Computed values

Crystal, Symmetry, Method, avg. imaginary dielectric constant from band-to-band transitions (800–2500 nm), ⟨σ_abs⟩/V over the 700–1350 nm band for a small sphere in H₂O [μm² per μm³], ⟨σ_abs⟩/V over the 400–700 nm band for a small sphere in H₂O [μm² per μm³]
Nb2ScC3, Pnma, r²SCAN, 22.9, 9.0, 11.2
SnPtSc, P-62c, r²SCAN, 21.5, 3.26, 11.6
MoTi4N4, I4/m, r²SCAN, 45.8, 3.7, 15.4